First-principles data

* hexagonal KAuSe (potassium gold selenide) [P-6m2]: r2SCAN+rVV10 volume of the unit cell 79.68 Å³, number of formula units Z 1
* zinc-blende ZnS [F-43m]: PET-OMAD-S+D3(BJ) (machine-learned potential) cell volume 149.4 Å³, number of atoms in the cell 8
* rhombohedral COS [R3m]: rev-vdW-DF2 volume of the unit cell (hexagonal axes) 185.4 Å³, number of atoms in the cell 9, volume per atom 20.60 Å³
* TaP2 [P-1]: r²SCAN cell volume V 95.64 Å³, number of atoms in the cell 6
* Cd3PbS4 [Pm-3m]: PET-MAD-S 1.6 (machine-learned potential) conventional cell volume 174.6 Å³, number of atoms in the cell 8, volume per atom 21.82 Å³
* monoclinic BiHg3ClI2 [Pm]: r²SCAN cell volume 265.0 Å³, number of atoms in the cell 7
* hexagonal La-Ag-Al compound LaAg3Al2 [P6/mmm]: GGA-PBEsol unit-cell volume 118.2 Å³, number of atoms in the cell 6
* ScO2 [C2/m]: r²SCAN volume of the conventional unit cell 126.5 Å³, number of atoms in the cell 12
* orthorhombic CuN2O6 [Pbca]: r2SCAN+U+rVV10 unit cell volume (Z = 4) 403.9 Å³
* orthorhombic PdPtGeSi [Pmn21]: GGA-PBE unit-cell volume (Z = 2) 127.6 Å³, volume per atom 15.95 Å³
* tetragonal Cu2CaSiSe4 [I-42m]: r²SCAN volume of the conventional unit cell (Z = 2) 369.4 Å³
* tetragonal LaSiGeTaO8 [I-4m2]: GGA-PBEsol unit cell volume 296.3 Å³, number of atoms in the cell 24